DFT (PBE) gives BaAuFeAs2 in F222 a conventional cell volume (20 atoms) of 461.8 Å³.